Q: What does r2SCAN meta-GGA give for alpha-Ta2SrO6 (for T = 300 K)?
A: The median phonon group velocity (heat-carrying modes, κ_max direction) is 2.3 km/s and the median relaxation time τ of the heat carriers in the direction of maximum thermal conductivity is 5.9 ps.

Task: estimate the r2SCAN meta-GGA result for BeK2F4 (space group #62).
Answer: principal EFG component Vzz at the Be site 0.053 ×10²¹ V/m², asymmetry parameter η of the Be EFG tensor 0.99, absolute value of the nuclear quadrupole coupling constant of beryllium 0.067 MHz and frequency of the uppermost Be NQR line 0.039 MHz

Q: What does HSE06 hybrid DFT give for IrBa3O7 (space group #127)?
A: The highest Ir on-site moment magnitude within atom-centered spheres is 0.39 μB.

Task: estimate the r2SCAN meta-GGA result for CaAgCu4 (space group F-43m).
Answer: lattice parameter a 7.109 Å

Q: What does HSE06 hybrid DFT give for Ga3CuP2Se2 (space group #115) (in the unit cell of CuAl3P2Se2)?
A: The calculated direct band gap is 1.586 eV.

Task: estimate the r2SCAN+rVV10 result for OsK2Br2Cl4 (space group #12).
Answer: magnetic moment per atom 0.00 μB/atom

Task: estimate the PET-OMAD-S+D3(BJ) (machine-learned potential) result for Zn2Hg2BeSe5 (space group #119) (uniaxially strained by -2.4% along [100]).
Answer: lowest Γ-point phonon frequency excluding acoustic modes (imaginary reported as negative) 22.98 cm^-1

Task: estimate the HSE06 hybrid DFT result for Fe on Hf's site in amorphous HfSiO4 (mean over sites) (remark: this method missed its lab check; a learned potential made the glass; only 3 of 6 sites gave a value).
Answer: vertical trap level above the valence band edge for q = -1 → 0 0.24 eV and vertical charge transition level below the CBM, charge -1 to 0 5.68 eV

Q: What does r2SCAN+rVV10 give for Zn2CuRhCa4 (space group #187)?
A: The dNN(Cu–Zn) is 2.44 Å, the dNN(Rh–Zn) is 2.44 Å, the dNN(Ca–Rh) is 3.06 Å and the dNN(Ca–Zn) is 3.06 Å.

Task: estimate the DFT (PBEsol) result for Ti2WTa2C5 (space group #156).
Answer: formation enthalpy -0.24 eV atom⁻¹

Q: What does r2SCAN+rVV10 give for orthorhombic WF6?
A: The principal EFG component Vzz at the W site is 0.84 ×10²¹ V/m² and the asymmetry parameter η of the W EFG tensor is 0.28.

Task: estimate the r2SCAN meta-GGA result for Al2In4Sr3 (space group #12).
Answer: bulk modulus B 40 GPa

Q: What does r2SCAN meta-GGA give for Y4ScS7 (space group Cm)?
A: The second-order elastic constant C44 is 31.5 GPa, the second-order elastic constant C55 is 38.3 GPa, the second-order elastic constant C66 is 59.8 GPa, the second-order elastic constant C15 is -6.1 GPa, the second-order elastic constant C25 is -1.8 GPa and the second-order elastic constant C35 is 1.6 GPa.

Task: estimate the r2SCAN meta-GGA result for AgBa2O2Cl2 (space group #139).
Answer: mean atomic volume 21.4 Å^3/atom

Q: What does r2SCAN+rVV10 give for YKGe2Cl8 (space group #2)?
A: The conduction-band effective mass is 1.30 m0.

Q: What does r2SCAN meta-GGA give for the (001) surface of SnSiO3 (space group P2/c) (ending in half a plane of O over O, O and Sn2O, from the bulk band edges)?
A: The valence band maximum below the vacuum level is 5.84 eV.

Task: estimate the r2SCANh result for Cd2SiO4 (space group #70).
Answer: elastic stiffness c33 298 GPa, elastic stiffness c44 25.2 GPa and elastic stiffness c66 43.5 GPa

Q: What does MS-PBEl give for In2AlSe4 (space group P-421m)?
A: The mean atomic volume is 30.1 Å^3/atom.

Q: What does r2SCAN meta-GGA give for YAgMo2O8 (space group C2/m)?
A: The n(Ag 4d) per atom summed over filled states is 9.9, the mean energy of the filled silver 4d states measured from the valence band edge is -1.27 eV, the n(Y 4d) per atom summed over filled states is 1.1, the mean energy of the filled yttrium 4d states measured from the valence band edge is -3.78 eV, the n(Mo 4d) per atom summed over filled states is 3.4 and the mean energy of the filled molybdenum 4d states measured from the valence band edge is -4.74 eV.

Task: estimate the r2SCAN+rVV10 result for CaMgSbI (space group R-3m).
Answer: formation enthalpy -1.24 eV atom⁻¹

Task: estimate the HSE06 with spin–orbit coupling result for holes in BaGeTeO6 (space group P312).
Answer: maximum PF/τ at 300 K 26 ×10¹⁰ W/(m K² s), maximum PF/τ at 600 K 29 ×10¹⁰ W/(m K² s) and maximum PF/τ at 900 K 28 ×10¹⁰ W/(m K² s)

Task: estimate the r2SCAN with HSE06 band edges result for interstitial Mg in brannerite-type MgV2O6 (space group C2/m) (remark: further charges may be stable).
Answer: double donor level (2+/+) above Ev 2.81 eV and double donor level (2+/+) below Ec 1.35 eV

Task: estimate the r2SCAN meta-GGA result for GdBiO4 (space group C2/c).
Answer: average phonon frequency of the Gd atoms 135 cm^-1, average phonon frequency of the Bi atoms 147 cm^-1 and average phonon frequency of the O atoms 399 cm^-1

Q: What does r2SCAN with spin–orbit coupling give for 2H-MoSe2 (remark: The undoped crystal's own electrons and holes change the coefficient by 10 μV/K or more up to 10¹⁸ per cm³ at 900 K, and the second set's often at heavier doping and lower temperature too. Those values hang on the gap, and on giving electrons and holes the same relaxation time. r2SCAN usually makes a gap too narrow. HSE06 gives these bands a gap of 1.46 eV)?
A: The intrinsic S at 600 K is -136 uV/K and the intrinsic S at 900 K is -58 uV/K.